Simulation summary

- CrV3O8 in Cm, No. 8: r2SCAN+U volume of the conventional unit cell (Z = 2) 237.6 Å³
- MgGa in P4/mmm, No. 123: PBE volume of the conventional unit cell 38.46 Å³, number of formula units Z 1, volume per atom 19.23 Å³